First-principles data

1. MnPO4 (Pnma): r2SCAN+U magnetic moment 0.67 μ_B/atom